With r²SCAN+rVV10, we obtain for Al4Ge3SiSe4 [Pm, #6] a K_0 of 38 GPa. Calculations on Cd4SSeTe2 [P-42m, #111] (shear strain of +4.5% between the [001] and [100] directions) with PET-OMAD-S+D3(BJ) (machine-learned potential) yield a lowest zone-centre optic mode frequency (negative when imaginary) of 29.45 cm-1. With r²SCAN+rVV10, we obtain for BaSr3Bi2O [I4mm] a r.m.s. amplitude of thermal vibration of O along the c-axis at T = 298 K of 0.133 Å and a √⟨u_⊥c²⟩ of O at 298 K of 0.092 Å. Calculations on ZrPt2Se6 [P-31m, #162] with LDA yield a calculated E_g (direct) of 0.647 eV. Calculations on BaAuGe [P63/mmc] with r2SCAN yield a length of lattice vector a of 4.457 Å, a lattice constant c of 9.849 Å, a calculated density of 7.976 g/cc and an average nearest-neighbor distance of 2.903 Å. With r2SCAN, we obtain for LaPd2SnSb [P4/nmm] a N(E_F) including spin-orbit coupling of 0.37 per eV per atom. Calculations on EuYbSi4N7 [P63mc] with r2SCAN yield a net spin moment of 0.00 μB/atom. With HSE06 + spin-orbit coupling, we obtain for Sr4N2S [Cmcm] a ratio of electrical conductivity to relaxation time at 900 K without doping of 0.0018 ×10¹⁸ per Ω m s. With r2SCAN, we obtain for Cu2ZnSiSe2S2 [C2, #5] (calculated at 600 K) a cubic anharmonic force as a percentage of the harmonic force at classical thermal displacements of 29, a percent of heat-carrying phonon scattering due to four-phonon processes of 21 and a percent of lattice heat conduction due to interband phonon tunneling of 6. With HSE06, we obtain for O on S's site next to interstitial H in 2H-MoS2 [P63/mmc] (remark: shallow levels aren't counted) a max. stable charge state of 1 e and a most negative stable charge state of 0 e. Calculations on CrTiS3 [R-3, #148] with r²SCAN + spin-orbit coupling yield an orbital moment of Ti for c-axis magnetisation of -0.014 μ_B and a local orbital moment on Ti for spin quantisation along the a axis of -0.009 μ_B. Calculations on Li3NbO4 (110)/LaYO3 (100) with r²SCAN+rVV10 with HSE06 band edges yield a VBM of Li3NbO4 relative to LaYO3 of -1.03 eV and a CBM of Li3NbO4 relative to LaYO3 of -1.90 eV. Calculations on KAgBaCl4 [P21/m, #11] with r²SCAN+rVV10 yield an electron mass 14° off the c-axis of 0.47 m_e, an electron m* (∥ b) of 0.48 m_e and a m_e* (14° from a*) of 0.57 m_e. Calculations on Ta2Se (001) on Ag2BaSnS4 (001) with r²SCAN+rVV10 with HSE06 band edges (remark: this method failed a lab check: a barrier's change between two metals on one substrate) yield an n-type Schottky barrier of 0.23 eV and a p-type Schottky barrier of 1.09 eV. Calculations on C10H4CuN5O2 [P-1, #2] with r²SCAN+rVV10 yield a net spin moment of 0.00 μB/atom. Calculations on TaVNi6 [Cmmm, #65] (uniaxially strained by +1% along [100]) with LDA (VWN) yield a calculated bandgap energy of 0.00 eV. Calculations on substitutional Bi on the Se site (BiSe) (site 2 of 2) in Cd2Zn2SSe3 [Amm2, #38] (substituted fraction x = 1/12) with DD-r²SCANH yield a calculated largest gap near E_F of 1.028 eV, a calculated HOMO-LUMO energy gap ΔE_HL of 1.028 eV, a net spin magnetization integrated over the cell of 1 μ_B and a largest local spin magnetic moment μ_spin of 0.255 μ_B. With HSE06, we obtain for LiC5H3O2N4·2H2O [P1, #1] a calculated E_g (direct) of 4.46 eV and a bandgap calculated with spin–orbit coupling (SOC) of 4.29 eV. With r2SCAN, we obtain for Rh2AuGa2 [P4/mbm] an E_f of -0.48 eV per atom. With r²SCAN+U, we obtain for TiTaO4 [I41md, #109] a phonon free energy at 50 K of 69 meV per atom, a phonon free energy at 100 K of 67 meV per atom, a phonon free energy at 200 K of 59 meV per atom, a phonon free energy at 298 K of 44 meV per atom, a phonon free energy at 600 K of -38 meV per atom and a phonon free energy at 1000 K of -203 meV per atom. Calculations on bcc W (110) on top of NiGe (001) with r²SCAN+rVV10 yield a work of separation of 3.79 J/m2, a shortest interfacial contact distance of 2.49 Å and a contact potential difference Φ(W) − Φ(NiGe) of 0.313 eV. Calculations on K2SrPuBr6 [P21/c, #14] with r²SCAN+U yield an energy above hull (E_hull) of 7 meV per atom and a calculated density of 4.03 g/cc. Calculations on MnFe2Pd6 [C2/m, #12] with r2SCAN yield a Mn-3d N(E_F) per eV per Mn atom of 0.23, a Fe-3d N(E_F) per eV per Fe atom of 0.96 and a Pd-4d N(E_F) per eV per Pd atom of 0.28. Calculations on MgAl2SiN4 [Pmn21, #31] with derived from diffusion Monte Carlo on cohesion (with LDA's fixed nodes) and from the RPA on formation and cohesion (on r²SCAN's orbitals) yield an amount by which the random phase approximation underestimates the cohesive energy of 0.23 eV per atom.